Co$_2$Fe$_4$TeSe$_5$ (Pmm2) | r²SCAN | total magnetic moment per atom: 0.00 Bohr magnetons per atom
V$_3$Mn$_2$Al$_3$ (Immm) | r²SCAN | total magnetic moment per atom: 0.50 Bohr magnetons per atom